Simulation summary

Cs4GaBr5 (#79) was studied in hybrid DFT (HSE06), where its cell volume (20 atoms) equals 932.2 Å³.